Simulation summary

crystal; space group; theory; result
CaScGa intermetallic; P6_3/mmc, No. 194; DFT (PBEsol); "cell volume 137.0 Å³; number of formula units Z 2; volume per atom 22.83 Å³"
calcium titanium fluoride (CaTiF6); C2/m, No. 12; DFT (r2SCAN); "unit cell volume 271.7 Å³; number of formula units Z 2; volume per atom 16.98 Å³"
CdZn4SSe4; I-4m2; WC; unit cell volume (20 atoms) 464.7 Å³
calcium magnesium aluminum carbide (CaMgAl4C4); P-3m1, No. 164; DFT (r2SCAN); "cell volume V (10 atoms) 121.7 Å³; volume per atom 12.17 Å³"
Hf8C4N; R-3m, No. 166; DFT (r2SCAN); "unit cell volume (hexagonal axes) 583.4 Å³; number of formula units Z 3"
Sb2Sc2Se3Te3; R3m; r2SCAN+D3(BJ); "unit cell volume (hexagonal axes) 835.6 Å³; number of formula units Z 3"
TlCrSiO4; P2_13, No. 198; PBE+U; cell volume V (Z = 4) 505.7 Å³
magnesium lutetium tin oxide (MgLu2SnO6); R-3, No. 148; DFT (LDA); "conventional cell volume (hexagonal axes) 361.1 Å³; number of formula units Z 3; volume per atom 12.04 Å³"
Zr2CSi; Pmc2_1, No. 26; MACE-MPA-0 (machine-learned potential); "conventional cell volume (Z = 2) 117.5 Å³; volume per atom 14.69 Å³"
TaCr2; P63/mmc; DFT (r2SCAN); "unit cell volume (12 atoms) 164.1 Å³; volume per atom 13.68 Å³"
CaLaNiCu intermetallic; Amm2, No. 38; SevenNet-l3i5 (machine-learned potential); "volume of the unit cell 185.6 Å³; number of formula units Z 2"
cinnabar-type HgSe; P3_121, No. 152; DFT (LDA); "unit cell volume 145.1 Å³; number of atoms in the cell 6"
TaNbPt2S6Se2; Cm, No. 8; HSE06+D3(BJ); cell volume (24 atoms) 433.8 Å³
Fe3As2; P-3m1; DFT (PBEsol); "cell volume V 63.53 Å³; number of formula units Z 1"
C6H3Cl2NO2; P2_1/m, No. 11; PET-OMat-S+D3(BJ) (machine-learned potential); "unit cell volume 352.3 Å³; number of atoms in the cell 28"
hexagonal Pd2Ge; P-62m, No. 189; DFT (r2SCAN); "unit cell volume 135.5 Å³; number of formula units Z 3"
PbSi2N4; R3m, No. 160; PET-MAD-S 1.6 (machine-learned potential); unit-cell volume (hexagonal axes, Z = 6) 457.7 Å³
Ir2Pt intermetallic; P-3m1, No. 164; DFT (PBEsol); "volume of the conventional unit cell (3 atoms) 43.15 Å³; volume per atom 14.38 Å³"
TaNi3Al2 intermetallic; P4/mmm, No. 123; revTPSS; "unit cell volume 74.35 Å³; number of atoms in the cell 6; volume per atom 12.39 Å³"
yttrium tungsten fluoride (YWF6); Fm-3m, No. 225; WC; unit-cell volume (Z = 4) 587.6 Å³
Cs2AlF5; P4/mmm; PBEsol+D3(BJ); unit cell volume (8 atoms) 156.6 Å³
Ti6PdAg intermetallic; Pm-3, No. 200; DFT (PBEsol); conventional cell volume (Z = 1) 127.3 Å³
TiZr3O8; Pmmm; DFT (r2SCAN); "unit cell volume 126.6 Å³; number of atoms in the cell 12; volume per atom 10.55 Å³"
rubidium fluoride (RbF); R3m, No. 160; r2SCAN+rVV10; "unit cell volume (hexagonal axes) 784.8 Å³; number of atoms in the cell 36; volume per atom 21.80 Å³"